First-principles data

## trigonal RuAgCu$_2$ (P3m1)
PET-OMAD-S (machine-learned potential) results
unit-cell volume: 53.36 Å³
number of formula units Z: 1
volume per atom: 13.34 Å³